Calculated properties

| Compound | Space group | Method | Result |
|---|---|---|---|
| In2Al3As5 | Imm2 | DFT (PBEsol) | cell volume V (20 atoms) 497.5 Å³; volume per atom 24.88 Å³ |
| SrTiO3 | P21/m | SevenNet-l3i5 (machine-learned potential) | cell volume V 166.9 Å³; number of atoms in the cell 10 |
| trigonal S1 Zn1 | P3m1, trigonal | PET-OMat-S (machine-learned potential) | unit cell volume (48 atoms) 969.6 Å³ |
| monoclinic Cd1 Fe1 S2 Sb2 | Pm, monoclinic | SevenNet-l3i5 (machine-learned potential) | conventional cell volume (Z = 1) 126.1 Å³ |